First-principles data

r2SCAN run on VFe2Rh3 [Cmmm] finished: unit-cell volume (24 atoms) = 321.6 Å³, volume per atom = 13.40 Å³
r2SCAN run on Cl7K3 [C2/m, No. 12] finished: unit-cell volume (20 atoms) = 649.8 Å³, volume per atom = 32.49 Å³
r2SCAN run on In7O12Y [R-3, No. 148] finished: unit-cell volume (hexagonal axes, 120 atoms) = 1556 Å³, volume per atom = 12.97 Å³
PBE run on Cl6Ni2Pd [P2/c, No. 13] finished: unit-cell volume (Z = 2) = 442.1 Å³
r2SCAN run on beta-P2Zn [P2_1/c, No. 14] finished: unit-cell volume (Z = 8) = 469.7 Å³, volume per atom = 19.57 Å³
r2SCAN run on LiO3Os [R-3, No. 148] finished: unit-cell volume (hexagonal axes, Z = 6) = 324.6 Å³
PBEsol run on Ga3PdSr2 [Fmmm, No. 69] finished: unit-cell volume (48 atoms) = 1169 Å³, volume per atom = 24.35 Å³
PBEsol run on HfTiO4 [P-421m] finished: unit-cell volume (12 atoms) = 136.7 Å³, volume per atom = 11.39 Å³